Calculated properties

| Compound | Space group | Method | Result |
|---|---|---|---|
| NaSiBO4 | P6_3 | r²SCAN | electronic permittivity 2.54 |
| ordered Li2Ge2Te1.5Se1.5 | Cm | r²SCAN | electronic permittivity 16.09 |
| WLi2O4 | R-3 | r²SCAN | electronic permittivity 2.70; lowest optical vibration 46 cm⁻¹; highest vibration at Γ, with the longitudinal shift 958 cm⁻¹; polar coupling factor 1/ε∞ − 1/ε0 0.169 |
| YBi2S4Br | C2/m | r²SCAN | electronic permittivity 8.54 |
| LaKF4 | P4/mmm | r²SCAN | electronic permittivity 2.22; lowest optical vibration 121 cm⁻¹; top vibration frequency 412 cm⁻¹ |
| AlNaSe2 | I-42d | r²SCAN | electronic permittivity 4.37 |
| NiSi3P4 | P-43m | r²SCAN | electronic permittivity 16.97; lowest optical vibration 150 cm⁻¹; highest vibration at Γ, with the longitudinal shift 512 cm⁻¹; largest principal refractive index 4.12; mean Born charge of Ni -3.58 e |
| LaKO2 | R-3m | r²SCAN | electronic permittivity 3.47; lowest optical vibration at Γ 90 cm⁻¹; highest vibration at Γ, with the longitudinal shift 490 cm⁻¹; lowest polar vibration 174 cm⁻¹; static birefringence 1.58 |
| YPbO2Cl | I4mm | r²SCAN | electronic permittivity 4.26; lowest optical vibration at Γ 59 cm⁻¹; highest vibration at Γ, with the longitudinal shift 545 cm⁻¹; mean frequency of the polar vibrations 68 cm⁻¹ |
| KAuSe | Cmcm | HSE06 | electronic permittivity 4.24; lowest optical vibration at Γ 18 cm⁻¹; highest vibration at Γ, with the longitudinal shift 241 cm⁻¹ |
| BePb6I14 | R3 | r²SCAN | electronic permittivity 5.15 |
| Zn3Ca3Te2O12 garnet | - | r²SCAN | electronic permittivity 3.63; lowest optical vibration at Γ 83 cm⁻¹; highest vibration at Γ, with the longitudinal shift 756 cm⁻¹ |
| dolomite-type BaTiB2O6 | - | r²SCAN | electronic permittivity 3.82; lowest optical vibration at Γ 89 cm⁻¹; highest vibration at Γ, with the longitudinal shift 1403 cm⁻¹; lowest polar vibration 89 cm⁻¹; static birefringence 0.33 |
| Ti2BiNaO6 | Pmc2_1 | r²SCAN | electronic permittivity 6.04; lowest optical vibration 44 cm⁻¹; highest vibration at Γ, with the longitudinal shift 888 cm⁻¹; largest principal refractive index 2.52; largest principal Born charge of Ti 6.63 e |
| YLiCs2F6 | Fm-3m | r²SCAN | electronic permittivity 2.33; lowest optical vibration 82 cm⁻¹; highest vibration at Γ, with the longitudinal shift 447 cm⁻¹ |
| CsLu2F7 | Cmmm | r²SCAN | electronic permittivity 2.25; lowest optical vibration at Γ 52 cm⁻¹; highest vibration at Γ, with the longitudinal shift 517 cm⁻¹ |